Simulation summary

Calculations on double perovskite Ca2MnWO6 with r2SCAN+U yield a 1D u_rms(Ca) at 0 K of 0.049 Å, a 1D u_rms(Mn) at 0 K of 0.042 Å, a 1D u_rms(W) at 0 K of 0.027 Å and a 1D u_rms(O) at 0 K of 0.057 Å.
With DFT (r2SCAN), we obtain for Pd2PtGa8 in C2/m a 4d orbital population per Pd atom (occupied states) of 9.2, a centroid of the occupied Pd 4d PDOS (EF = 0) of -3.95 eV, a 5d orbital population per Pt atom (occupied states) of 8.9, a centroid of the occupied Pt 5d PDOS (EF = 0) of -4.36 eV, a 4s orbital population per Ga atom (occupied states) of 1.1 and a centroid of the occupied Ga 4s PDOS (EF = 0) of -6.62 eV.